Crystal; Symmetry; Theory; Optical absorption per unit volume of a small spherical particle in water between 400 and 700 nm [μm²/μm³]; Optical absorption per unit volume of a small spherical particle in water between 700 and 1350 nm [μm²/μm³]
FeRhAu₂; P4mm, tetragonal; r2SCAN; 15; 4.0
Nb₂InB; P6₃/mmc, hexagonal; r2SCAN; 9.5; 5.1
TaZnGa; Amm2; r2SCAN; 12; 4.1
Sn₅SbTe₄; I4/mmm, tetragonal; r²SCAN+rVV10; 8.2; 1.7
Y₆PtS₅; C2/m, monoclinic; r2SCAN; 35; 7.1
Y₂Ir₂ZnAl; Ibam, orthorhombic; r2SCAN; 15; 4.6
CoAuSe₂; P2₁/m, monoclinic; r2SCAN; 12; 1.8
FeNiIr₂; I-4m2, tetragonal; r2SCAN; 7.7; 2.8
BaRhGa; P4/nmm, tetragonal; r²SCAN+rVV10; 20; 5.6
Mo₃PdPtN; P2₁3, cubic; r2SCAN; 8.2; 2.6
SrIn2Sn3; C2/c; r2SCAN; 10; 2.7
TaNbZn; Cmmm, orthorhombic; r2SCAN; 11; 4.5
ScPTe; Pmmn, orthorhombic; r²SCAN+rVV10; 14; 7.2
Rh₂Ti₄S₉; P-3c1, trigonal; r2SCAN; 18; 8.1
MgIr₅; R32, rhombohedral; r2SCAN; 8.9; 3.0
MgPt₉Ga₂; P4/mmm, tetragonal; r2SCAN; 10; 4.5
In; R-3m, rhombohedral; r2SCAN; 3.1; 0.79
ZrCrSi; P4/nmm, tetragonal; r2SCAN; 15; 4.7
TiVGa; P4/nmm, tetragonal; r2SCAN; 12; 3.8
HfMo₂; I4/mmm, tetragonal; r2SCAN; 8.8; 4.7
TiIrPdAl; F-43m, cubic; r2SCAN; 12; 8.2
Ba₂MgIn₃; Cm, monoclinic; r2SCAN; 15; 4.3
YSc2SnN; P4/mmm; r2SCAN; 16; 6.7
LiCu₃MnSe₄; P-43m, cubic; r2SCAN; 9.7; 19